Computed values

Within r2SCAN+U, AcNiTcO₆ [#149] is found to have a unit cell volume (9 atoms) of 123.1 Å³.

Within r2SCAN+rVV10, DyEr₂In₃Te₆ [#12] is found to have a unit cell volume (Z = 2) of 786.7 Å³ and a volume per atom of 32.78 Å³.

Within rVV10, ordered SnS₁.₅Te₀.₅ [#6] is found to have a cell volume V (6 atoms) of 159.7 Å³.

Within r2SCAN meta-GGA, Sc₂RuIr₃Si₄ [#115] is found to have a unit cell volume of 158.2 Å³ and a number of formula units Z of 1.

Within PET-MAD-S 1.6+D3(BJ) (machine-learned potential), Cs2AgSbCl6 [I4/mmm] is found to have a unit-cell volume (20 atoms) of 602.8 Å³.

Within MACE-MPA-0 (machine-learned potential), NbNiSn [#216] is found to have a unit cell volume of 214.8 Å³, a number of formula units Z of 4 and a volume per atom of 17.90 Å³.

V₂AuCu [#123] was studied in GGA-PBEsol, where its unit cell volume (4 atoms) equals 54.12 Å³.

Within GGA-PBEsol, MgHgS2 [R-3m] is found to have a unit cell volume (hexagonal axes) of 286.4 Å³ and a number of atoms in the cell of 12.